Calculated properties

compound & symmetry & theory & remark & result \\
\hline
hexagonal HfO & P$\bar{6}$2m, no. 189 & r²SCAN & - & unit cell volume 74.64 Å³; number of atoms in the cell 6 \\
trigonal ZnCuO$_{2}$ & P3m1, no. 156 & MACE-MPA-0 (machine-learned potential) & - & cell volume (12 atoms) 144.7 Å³ \\
rhombohedral CuAl & R$\bar{3}$m, no. 166 & EAM (force field) & doubtful: it relaxed to a cell whose proportions differ from the given one's by over 8% & cell volume (hexagonal axes) 86.50 Å³; number of atoms in the cell 6 \\
cubic FeCo$_{2}$Si & Fm$\bar{3}$m, no. 225 & LDA & - & unit cell volume (16 atoms) 164.7 Å³ \\
YbNbO4 & I41/amd & r²SCAN & - & unit cell volume 334.3 Å³; number of formula units Z 4 \\
trigonal Cd$_{2}$ScLaLi$_{2}$Sb$_{2}$As$_{2}$ & P$\bar{3}$m1, no. 164 & PBEsol & - & unit cell volume 238.7 Å³; number of atoms in the cell 10 \\
Fe6Co4NiPt & C2/m & PET-OMat-S (machine-learned potential) & - & unit cell volume 287.5 Å³; number of formula units Z 2 \\
monoclinic AlGa$_{2}$InP$_{4}$ & Cm, no. 8 & r²SCAN & - & cell volume V 345.6 Å³; number of formula units Z 2 \\
SrPtSn2Ge & I4mm & r²SCAN & - & unit cell volume (Z = 2) 241.9 Å³ \\
cubic RuMgLaBaO$_{6}$ & F$\bar{4}$3m, no. 216 & r²SCAN & - & cell volume V 502.8 Å³; number of atoms in the cell 40 \\
Li3Fe4CdO8 & C2/m & PBE+U & - & unit-cell volume (Z = 2) 325.4 Å³ \\
orthorhombic Y$_{2}$CaGe$_{4}$O$_{12}$ & Cmme, no. 67 & r²SCAN & - & volume of the conventional unit cell 1018 Å³; number of formula units Z 4 \\
PbTe & P63/mmc & r²SCAN & - & unit cell volume (Z = 2) 172.1 Å³ \\
tetragonal YLa$_{2}$Mg & P4mm, no. 99 & MACE-MPA-0 (machine-learned potential) & - & volume of the conventional unit cell (4 atoms) 130.4 Å³ \\
Ti4Si3Ge & Cmmm & PET-OMAD-S (machine-learned potential) & - & unit cell volume (16 atoms) 231.3 Å³ \\
hexagonal CeICl & P6$_{3}$mc, no. 186 & r2SCAN+U & - & volume of the unit cell 217.0 Å³; number of formula units Z 2 \\
HfTiB4 & Pmmm & WC & - & unit cell volume (6 atoms) 54.94 Å³ \\
cubic WSi & P2$_{1}$3, no. 198 & MACE-MPA-0 (machine-learned potential) & - & unit-cell volume (8 atoms) 117.4 Å³ \\
cubic InNiNb & F$\bar{4}$3m, no. 216 & r2SCAN+rVV10 & - & volume of the conventional unit cell 209.5 Å³; number of formula units Z 4 \\
trigonal Cd$_{2}$P$_{2}$Se$_{6}$ & P$\bar{3}$1c, no. 163 & r2SCAN+rVV10 & - & conventional cell volume 498.4 Å³; number of formula units Z 2 \\
rhombohedral PbSiGe$_{2}$ & R3m, no. 160 & PBEsol & - & cell volume V (hexagonal axes) 312.5 Å³; number of atoms in the cell 12 \\
tetragonal MgSrSe$_{2}$ & P4/mmm, no. 123 & MACE-MPA-0 (machine-learned potential) & - & unit-cell volume 107.4 Å³; number of atoms in the cell 4; volume per atom 26.86 Å³ \\
K3InH2F4 & C2/m & r²SCAN & - & volume of the unit cell 355.4 Å³; number of formula units Z 2; volume per atom 17.77 Å³ \\
tetragonal Sr$_{3}$STe$_{2}$ & I4/mmm, no. 139 & SCAN+rVV10 & - & conventional cell volume (12 atoms) 408.7 Å³ \\